Simulation summary

* Mg5Ir in C2/m: r2SCAN nearest neighbours (Mg–Ir) 2.66 Å, nearest neighbours (Mg–Mg) 2.93 Å
* Mn₅Co₃ in Cmmm: r2SCAN nearest neighbours (Mn–Co) 2.47 Å, nearest neighbours (Mn–Mn) 2.52 Å